First-principles data

1. Hf2AlSi (space group P21/m): r2SCAN resistivity times mean free path along worst axis 26.1 ×10⁻¹⁶ Ω m²
2. Ba2Mn2F11 (space group P32): r2SCAN+U mean Bader charge (Ba) 1.77 e, mean Bader charge (Mn) 2.16 e, mean Bader charge (F) -0.71 e
3. R-3m KBiS2(11-20) on P63mc CdBr2(0001) [4H polytype]: r2SCAN+rVV10 with HSE06 band edges valence offset (film less substrate) 2.52 eV
4. R-3m RbDyS2(0001) grown on I4/m Ga2Te5(100): r2SCAN+rVV10 with HSE06 band edges (remark: 4f levels left out) valence offset (film less substrate) 0.95 eV, conduction offset (film less substrate) 2.60 eV
5. Heusler Pd2ZrAl (space group Fm-3m): r2SCAN+D3 formation energy -0.83 eV per atom
6. VSeCl (space group C2/m): r2SCAN+rVV10 magnetic moment 0.67 μB per atom
7. KCu2VBr8 (space group P-1): r2SCAN+rVV10 shifted to the HSE06 gap refractive index at long wavelengths 2.98, electronic permittivity 8.86, refractive index at 589 nm 1.94, birefringence at long wavelengths 0.458, birefringence at 589 nm 0.720, onset of direct absorption at 1 per μm 0.63 eV
8. BaZn2Al6 (space group P4/mmm): r2SCAN interband ε2 (3 eV) 10, interband ε2 (5 eV) 2.7
9. melt-quenched amorphous Sn14.8Ga13.3Al8.9O63: r2SCAN+rVV10 (remark: a learned potential made the glass) density 5.49 g/cm³
10. ordered Hf0.5Zr0.5O2 (space group Pc), complex formed by Ta at the Hf position and the Hf vacancy, atomically ordered alloy: PBE0 (remark: the host may rearrange around Ta_Hf–v_Hf(+1); v_Hf(0) can rearrange into a lower defect; the host may rearrange around v_Hf(0); v_Hf can rearrange into a lower defect) binding energy (positive if they attract) (Ta_Hf(+1) + v_Hf(0) → Ta_Hf–v_Hf(+1)) 0.33 eV
11. YSc4Zr (space group Amm2): r2SCAN electrons outside the atoms per formula unit 0.37
12. FrK2As (space group Fm-3m), Se at the As position, 1-in-8 replacement: r2SCAN (remark: doubtful: the k-mesh, or the interpolation on it, may be too coarse) lattice constant a 8.394 Å, mean distance from the doped site to its 8 nearest neighbours 3.673 Å, change in volume per atom 0.688 %
13. YNiCu (space group Pmma): r2SCAN permittivity at 633 nm (ε1) -5.4, permittivity at 633 nm (ε2) 21
14. Cs2Sr2(CO3)3 (space group I213): r2SCAN vibrational free energy (50 K) 87 meV/atom, vibrational free energy (100 K) 84 meV/atom, vibrational free energy (200 K) 68 meV/atom, vibrational free energy (298 K) 45 meV/atom, vibrational free energy (600 K) -58 meV/atom, vibrational free energy (1000 K) -245 meV/atom
15. zinc-blende manganese(II) telluride, +1.5% (111) biaxial strain, out-of-plane dimension fixed: r2SCAN largest spin moment on one atom 4.540 μB, orbital moment of the most magnetic element 0.011 μB, energy relative to the unstrained cell 4.285 meV/atom, mean in-plane stress, positive in tension 1.367 GPa; vs measured: unstrained MnTe (NiAs type, P63/mmc): ordered moment 5 μB (for Mn)
16. Fe10AlB3 (space group Fm-3m): r2SCAN states at the Fermi level per eV per atom of its element (Fe 3d) 0.45, states at the Fermi level per eV per atom of its element (Al 3p) 0.34, states at the Fermi level per eV per atom of its element (B 2p) 0.22
17. a-Nb7Si3: r2SCAN (remark: a learned potential made the glass; this method failed its lab check) total thermal conductivity at 300 K 4.88 W/(m K), electronic thermal conductivity at 300 K 4.26 W/(m K), vibrational thermal conductivity at 300 K 0.62 W/(m K)
18. Cs3RbCd2H8 (space group P-3m1): r2SCAN shifted to the HSE06 gap refractive index at 589 nm (across c) 1.77, refractive index at 589 nm (along c) 1.78
19. K3NdTb2S6 (space group C2/m): r2SCAN+rVV10 (remark: 4f levels left out) energy above hull 3 meV/atom, density 4.07 g/cm³
20. Ba2Mg4InSn3 (space group P-4m2): r2SCAN field gradient Vzz (Ba) 3.90 ×10²¹ V/m², field gradient's asymmetry (Ba) 0.44, quadrupole coupling size (Ba) 22.2 MHz, highest NQR line (Ba) 11.5 MHz, field gradient Vzz (In) -19.7 ×10²¹ V/m², field gradient's asymmetry (In) 0.00
21. K3Bi2NpS6 (space group C2/m): r2SCAN+rVV10 distance to the next valence band of its spin 0.11 eV
22. 3R-AgRhO2, native Rh interstitial: r2SCAN with HSE06 band edges transition level above valence band (0/-1) 1.18 eV, transition level below conduction band (0/-1) 0.93 eV
23. discandium carbide (space group P-3m1), biaxially strained by -1% in the (0001) plane: PBEsol lowest optical phonon at the zone centre (negative if imaginary) 213.9 cm⁻¹
24. TaIrGa (space group P-62m): r2SCAN electron phonon coupling lambda 0.52, three lowest branches share of lambda 28 %, superconducting temperature 1.3 K, superconducting temperature anisotropic 2.0 K, superconducting temperature by McMillan's formula 1.5 K, superconducting temperature by Allen and Dynes formula 1.5 K